1. Ti$_9$W$_4$Co (P6$_3$/mmc, No. 194): r²SCAN absorption of a small sphere in water (400 to 700 nm) 12 μm²/μm³, absorption of a small sphere in water (700 to 1350 nm) 3.9 μm²/μm³
2. ZnIn$_2$Sn (P4/mmm, No. 123): r²SCAN absorption of a small sphere in water (400 to 700 nm) 3.8 μm²/μm³, absorption of a small sphere in water (700 to 1350 nm) 1.2 μm²/μm³
3. Ba$_3$MgIn (Cmcm, No. 63): r²SCAN absorption of a small sphere in water (400 to 700 nm) 35 μm²/μm³, absorption of a small sphere in water (700 to 1350 nm) 7.7 μm²/μm³
4. CaPt$_5$P (P4/mmm, No. 123): r²SCAN absorption of a small sphere in water (400 to 700 nm) 12 μm²/μm³, absorption of a small sphere in water (700 to 1350 nm) 4.1 μm²/μm³
5. Hf$_5$MnRh$_4$ (P4/mmm, No. 123): r²SCAN absorption of a small sphere in water (400 to 700 nm) 16 μm²/μm³, absorption of a small sphere in water (700 to 1350 nm) 6.8 μm²/μm³
6. La$_2$Pd$_4$SnSb$_3$ (P$\bar{4}$m2, No. 115): r²SCAN absorption of a small sphere in water (400 to 700 nm) 19 μm²/μm³, absorption of a small sphere in water (700 to 1350 nm) 8.1 μm²/μm³
7. TiIrAu (Cmcm, No. 63): r²SCAN absorption of a small sphere in water (400 to 700 nm) 8.6 μm²/μm³, absorption of a small sphere in water (700 to 1350 nm) 2.9 μm²/μm³
8. Sc$_2$Pd$_9$In (P4/mmm, No. 123): r²SCAN absorption of a small sphere in water (400 to 700 nm) 11 μm²/μm³, absorption of a small sphere in water (700 to 1350 nm) 5.7 μm²/μm³
9. Mg$_2$Pd$_3$Sn (R$\bar{3}$m, No. 166): r²SCAN absorption of a small sphere in water (400 to 700 nm) 24 μm²/μm³, absorption of a small sphere in water (700 to 1350 nm) 4.0 μm²/μm³
10. LiCo$_5$Al$_6$ (Cmmm, No. 65): r²SCAN absorption of a small sphere in water (400 to 700 nm) 21 μm²/μm³, absorption of a small sphere in water (700 to 1350 nm) 6.9 μm²/μm³
11. AuCu3-type ScGa$_3$: r²SCAN absorption of a small sphere in water (400 to 700 nm) 9.3 μm²/μm³, absorption of a small sphere in water (700 to 1350 nm) 3.9 μm²/μm³
12. Ta$_2$V$_3$Rh (P6$_3$/mmc, No. 194): r²SCAN absorption of a small sphere in water (400 to 700 nm) 11 μm²/μm³, absorption of a small sphere in water (700 to 1350 nm) 3.6 μm²/μm³